DFT results

Task: estimate the DFT (r2SCAN) result for orthorhombic Zr4CuC2 (zirconium copper carbide) (Cmcm).
Answer: reflectance at 450 nm 38 %, reflectance at 550 nm 40 %, reflectance at 633 nm 43 % and reflectance at 650 nm 45 %

Task: estimate the DFT (r2SCAN) result for tetragonal CeRhAsN (P4/nmm).
Answer: reflectance at 450 nm 38 %, reflectance at 550 nm 47 %, reflectance at 633 nm 47 % and reflectance at 650 nm 46 %

Task: estimate the DFT (r2SCAN) result for Pt8Sn (I4/mmm).
Answer: reflectance at 450 nm 60 %, reflectance at 550 nm 64 %, reflectance at 633 nm 67 % and reflectance at 650 nm 67 %

Task: estimate the DFT (r2SCAN) result for orthorhombic Ba3In3Ga8 intermetallic (Immm).
Answer: reflectance at 450 nm 64 %, reflectance at 550 nm 61 %, reflectance at 633 nm 62 % and reflectance at 650 nm 62 %

Task: estimate the DFT (r2SCAN) result for Ta3P (P42/n).
Answer: reflectance at 450 nm 51 %, reflectance at 550 nm 54 %, reflectance at 633 nm 55 % and reflectance at 650 nm 55 %

Q: What does DFT (r2SCAN) give for orthorhombic Sc6Rh5In intermetallic (Immm)?
A: The reflectance at 450 nm is 32 %, the reflectance at 550 nm is 35 %, the reflectance at 633 nm is 50 % and the reflectance at 650 nm is 53 %.

Q: What does DFT (r2SCAN) give for tetragonal Nb5Si2Sb (I4/mcm)?
A: The reflectance at 450 nm is 47 %, the reflectance at 550 nm is 51 %, the reflectance at 633 nm is 51 % and the reflectance at 650 nm is 51 %.

Task: estimate the DFT (r2SCAN) result for trigonal Ti8Ge2C3N3 (P-3m1).
Answer: reflectance at 450 nm 47 %, reflectance at 550 nm 57 %, reflectance at 633 nm 63 % and reflectance at 650 nm 62 %

Task: estimate the DFT (r2SCAN) result for orthorhombic Li2Nd2Si3 (lithium neodymium silicide) (Cmcm).
Answer: reflectance at 450 nm 44 %, reflectance at 550 nm 50 %, reflectance at 633 nm 51 % and reflectance at 650 nm 50 %

Q: What does DFT (r2SCAN) give for hexagonal CePdAl intermetallic (P-62m)?
A: The reflectance at 450 nm is 44 %, the reflectance at 550 nm is 55 %, the reflectance at 633 nm is 56 % and the reflectance at 650 nm is 57 %.

Task: estimate the DFT (r2SCAN) result for tetragonal SrNiAuGa2 intermetallic (P4/nmm).
Answer: reflectance at 450 nm 58 %, reflectance at 550 nm 60 %, reflectance at 633 nm 69 % and reflectance at 650 nm 69 %

Q: What does DFT (r2SCAN) give for monoclinic NiAuZn3 intermetallic (P2_1/m)?
A: The reflectance at 450 nm is 60 %, the reflectance at 550 nm is 57 %, the reflectance at 633 nm is 60 % and the reflectance at 650 nm is 61 %.